| Compound | Space group | System | Theory | Result |
|---|---|---|---|---|
| Y6RhO12 | R-3 | at 600 K | r2SCAN | median free path ℓ of the phonons that carry heat 15 nm; median vg of heat-carrying phonons 3.3 km s⁻¹; median lifetime of the phonons responsible for heat conduction 4.0 ps |
| KNaH4N2 | Pm | - | optB88-vdW | V/N 12.0 Å³ per atom |
| V3MnGa | C2/m | - | r2SCAN | average QTAIM charge of V 0.41 e; average QTAIM charge of Mn -0.43 e; average QTAIM charge of Ga -0.79 e |
| BaAg2MnS4 | I222 | strained +2.25% in shear between [001] and [100] | PBEsol | near-Fermi-level density of states (DOS, window half-width ≈ 0.2 eV) 0.372 states/eV per atom; spin polarization near EF 86.35 %; max. atomic spin moment ms 2.853 μB; E_strain 0.325 meV per atom; shear stress 0.214 GPa |
| HfZr3O8 | P-1 | mobile electrons | r2SCAN + SOC | thermoelectric power at 300 K and a carrier density of 1e+18 cm⁻³ -611 μV K⁻¹; thermoelectric power at 300 K and a carrier density of 1e+19 cm⁻³ -413 μV K⁻¹; thermoelectric power at 300 K and a carrier density of 1e+20 cm⁻³ -222 μV K⁻¹; thermoelectric power at 300 K and a carrier density of 1e+21 cm⁻³ -69 μV K⁻¹ |
| Y4In2CN | P-3m1 | - | r2SCAN | E_f -0.86 eV/atom |
| VCr3 | Immm | - | r2SCAN | plasma frequency 4.38 eV; rms Fermi velocity ⟨v_F²⟩^(1/2) 3.86 ×10⁵ m/s; product of electrical resistivity ρ and carrier mean free path λ 11.1 ×10⁻¹⁶ Ω m²; ωp,min 3.50 eV; highest plasma frequency ωp in any direction 5.48 eV; ρ0λ along the best axis 6.86 ×10⁻¹⁶ Ω m² |
| CsTmZnSe3 | Cmcm | absolute temperature 600 K | r2SCAN+rVV10 | κph ∥ a 1.3 W m⁻¹ K⁻¹; phonon thermal conductivity along b 0.36 W m⁻¹ K⁻¹; κ_lat (c axis) 0.78 W m⁻¹ K⁻¹ |
| wurtzite MnO | P63mc | - | r2SCAN | piezoelectric coefficient e33 along the direction of its maximum 0.81 C m⁻²; d33,max 16.4 pC/N; highest piezoelectric charge constant in shear 24.4 pC/N; piezoelectric d coefficient for hydrostatic loading 1.7 pC/N; minimum principal piezoelectric strain coefficient for a field along the polar axis -14.5 pC/N; highest e31,f of a substrate-clamped film 1.06 C m⁻² |
| NaNbO2F2 | P21/c | mobile electrons | r2SCAN + SOC | thermoelectric power at 600 K and a carrier density of 1e+18 cm⁻³ -783 μV K⁻¹; thermoelectric power at 600 K and a carrier density of 1e+19 cm⁻³ -585 μV K⁻¹; thermoelectric power at 600 K and a carrier density of 1e+20 cm⁻³ -386 μV K⁻¹; thermoelectric power at 600 K and a carrier density of 1e+21 cm⁻³ -183 μV K⁻¹ |
| Rb2PbCl4F2 | C2/m | - | r2SCAN+rVV10 | me* (DOS) 1.3 mₑ; effective density of states in the conduction band at 300 K 3.6e+19 cm⁻³; energy separation to the next conduction band 4.61 eV; effective mass of a hole (m*h) 1.8 mₑ; hole DOS mass mdh 4.5 mₑ; effective valence band density of states (300 K) 2.4e+20 cm⁻³ |
| Ga7BN8 | Cm | interstitial H | HSE06 | (+/−) transition level above the valence band 2.72 eV; (+/−) transition level below the conduction band 0.70 eV |